Computed values

Pd6AgGa2 [Fmmm, no. 69]; DFT-r2SCAN; atomic volume: 14.9 Å^3/atom
Hf4AuC2P [P-6m2, no. 187]; r2SCAN+SOC; atomic volume: 15.7 Å^3/atom